Computed values

PBEsol gives Mg₁₄ZnSb (space group P6̄m2, #187) a unit cell volume of 349.0 Å³ and a number of atoms in the cell of 16.
MACE-MPA-0 (machine-learned potential) gives CdTi₄P₄S (space group I4/mmm, #139) a conventional cell volume (20 atoms) of 385.6 Å³ and a volume per atom of 19.28 Å³.
PBEsol gives TaVC (space group P3m1, #156) a conventional cell volume (Z = 1) of 36.51 Å³.
vdW-DF3-opt2 gives Sr₂PbO₄ (strontium orthoplumbate) (space group I4/mmm, #139) a conventional cell volume of 226.6 Å³, a number of formula units Z of 2 and a volume per atom of 16.19 Å³.
r2SCAN predicts that K₂Li₂PdO₄ (space group C2/m, #12) has a conventional cell volume (18 atoms) of 214.7 Å³.
PBEsol gives ordered CdS₀.₅Se₀.₅ (space group Cccm, #66) (remark: doubtful: it relaxed to a cell whose proportions differ from the given one's by over 8%) a volume of the conventional unit cell (32 atoms) of 673.7 Å³.
LDA gives HgZn₂S₃ (space group Imm2, #44) a cell volume of 243.6 Å³ and a number of formula units Z of 2.
r2SCAN predicts that CoPt7 (space group Fm-3m) has a cell volume (Z = 4) of 478.4 Å³.
r2SCAN gives Sc₆As₃TeSe₂ (space group C2/m, #12) a unit cell volume of 512.3 Å³, a number of formula units Z of 2 and a volume per atom of 21.34 Å³.
SevenNet-0 (machine-learned potential) predicts that MgHgZn₂Te₃Se (space group Cm, #8) has a cell volume V (16 atoms) of 493.1 Å³.
r2SCAN gives GaHfTaN₄ (space group P4₁, #76) a unit cell volume of 338.2 Å³ and a number of formula units Z of 4.
rev-vdW-DF2 predicts that SnZnSe₂ (space group R3m, #160) has a unit cell volume (hexagonal axes) of 330.1 Å³ and a number of atoms in the cell of 12.
r²SCAN+D3(BJ)+SOC predicts that HfMoTi2N4 (space group Pmm2) has a volume of the conventional unit cell of 80.08 Å³ and a number of atoms in the cell of 8.
PBE gives chalcopyrite CGSe a volume of the conventional unit cell of 365.2 Å³ and a number of atoms in the cell of 16.
HSE06 predicts that Zn₂TiSnO₆ (space group R3, #146) has a unit cell volume (hexagonal axes, 30 atoms) of 327.1 Å³ and a volume per atom of 10.90 Å³.
OFR2 gives AlSb (aluminium antimonide) (space group P6₃/mmc, #194) a cell volume (4 atoms) of 92.32 Å³.
r2SCAN predicts that YAg₅Cl₈ (space group I4̄, #82) has a volume of the unit cell of 618.0 Å³ and a number of atoms in the cell of 28.
CHGNet 0.3.0 (machine-learned potential) predicts that Al2GaB3N3P3 (space group P31m) has a cell volume of 145.3 Å³ and a number of formula units Z of 1.
HSEsol predicts that Nb₅Si₃ (pentaniobium trisilicide) (space group I4/mcm, #140) has a unit-cell volume (32 atoms) of 500.8 Å³.
SevenNet-l3i5 (machine-learned potential) predicts that Mn₂Ga (space group Fmmm, #69) has a cell volume of 324.9 Å³ and a number of formula units Z of 8.
MACE-MPA-0 (machine-learned potential) predicts that orthorhombic perovskite calcium ruthenium trioxide has a unit cell volume (Z = 4) of 234.0 Å³ and a volume per atom of 11.70 Å³.
r²SCAN+D4 predicts that Gd₂SeBr₂ (space group R3̄m, #166) has a cell volume V (hexagonal axes, Z = 3) of 429.3 Å³.
optB88-vdW predicts that Li₂PdAl (space group F4̄3m, #216) has a unit cell volume of 226.0 Å³ and a number of formula units Z of 4.
PBEsol predicts that Co₄Pt₅Ni (space group P4/mmm, #123) has a cell volume (10 atoms) of 129.4 Å³.
r2SCAN predicts that PdB (space group C2/m, #12) has a unit cell volume of 171.7 Å³ and a number of atoms in the cell of 16.
r²SCAN+rVV10 gives La₂SnCl₂ (space group P3̄m1, #164) a cell volume V of 152.5 Å³ and a number of formula units Z of 1.
PBEsol predicts that Li₂InBS₄ (space group Ama2, #40) has a volume of the unit cell (32 atoms) of 591.3 Å³.
r²SCAN+rVV10 gives FrB₃H₈ (space group Cmcm, #63) a volume of the conventional unit cell (Z = 4) of 560.2 Å³.
PBEsol gives Te₂GeO₆ (space group P2₁/c, #14) a volume of the conventional unit cell of 264.4 Å³ and a number of atoms in the cell of 18.
SevenNet-0 (machine-learned potential) gives In₃Ga₂P₅ (space group R3m, #160) a unit cell volume (hexagonal axes) of 725.4 Å³, a number of formula units Z of 3 and a volume per atom of 24.18 Å³.
MACE-MPA-0+D3(BJ) (machine-learned potential) predicts that Mg₂Hg₃ZnS₆ (space group P3m1, #156) has a volume of the unit cell of 284.2 Å³ and a number of formula units Z of 1.
r²SCAN+rVV10 gives Li₂Si₂O₅·10H₂O (space group C2, #5) a volume of the conventional unit cell (78 atoms) of 580.3 Å³ and a volume per atom of 7.440 Å³.